First-principles data

formula	symmetry	case	functional	remark	result	measured
elpasolite Cs2NaLuF6	-	-	r²SCAN	-	volumetric mass density 5.32 g/cm^3; energy relative to competing phases -32 meV/atom; energy of cohesion 4.79 eV atom⁻¹	-
CaCuSi	P-6m2	-	r²SCAN	-	lowest principal plasma energy 3.83 eV; solar absorptance of a flat surface 40 %; −ε′/ε″ (555 nm) 0.63; power reflection coefficient at 555 nm 67 %; reflectivity difference ΔR between polarisations at λ = 555 nm 36 points	-
PTeO4F	Ima2	-	r2SCAN+rVV10	-	volume per atom 14.1 Å3/atom	-
NiCu2Al	F-43m	-	EAM (force field)	-	G_VRH 28.17 GPa; Young's modulus E in the Hill approximation 77.86 GPa; C11 115.9 GPa; C12 106.7 GPa; C44 73.26 GPa; Hill-averaged Poisson ratio 0.382	-
SrThPt2	Pmmn	-	r2SCAN+rVV10	-	enthalpy of formation -1.10 eV atom⁻¹	-
zinc-blende cadmium(II) selenide	F-43m	biaxial ε∥ = -1%, (001) plane	GGA-PBE	-	hole effective mass (harmonic mean over directions) 0.158 m_0; E_strain 0.633 meV/atom; average of the two in-plane principal stresses (tension taken as positive) -0.355 GPa	unstrained CdSe (P63mc): hole mass = 0.6 m_e (density-of-states)
RbSrBi	P63/mmc	-	r2SCAN+rVV10	-	volumetric mass density 5.56 g/cm^3; energy relative to competing phases 28 meV/atom; energy of cohesion 2.63 eV atom⁻¹	-
HfMoN2	P-6m2	-	GGA-PBEsol	doubtful	room-temperature resistivity 134.3 μΩ cm	-
ZrNbF6	Fm-3m	biaxial ε∥ = +1%, (111) plane	GGA-PBE	-	density of states within about 0.2 eV of the Fermi energy 1.090 states/eV per atom; E_strain 0.220 meV/atom; average of the two in-plane principal stresses (tension taken as positive) 0.212 GPa	-
Li4NiNCl2	Immm	-	r²SCAN	-	volumetric mass density 2.30 g/cm^3; energy relative to competing phases 18 meV/atom; energy of cohesion 3.51 eV atom⁻¹; DOS at the Fermi level 0.14 per eV per atom	-
gallium monoarsenide	-	-	GW (G0W0 from PBE)	-	computed band gap 0.86 eV	band gap = 1.42 eV (298 K, direct)
Y3ZnCl3	Pm-3m	-	GGA-PBEsol	-	magnetic moment per atom 0.00 μ_B/atom	-